DFT results

[rVV10] BiSb5S2Te7 (Cm): conventional cell volume (Z = 2) = 976.0 Å³
[r2SCAN+rVV10] CmPS3 (Pnma): conventional cell volume (20 atoms) = 484.2 Å³, volume per atom = 24.21 Å³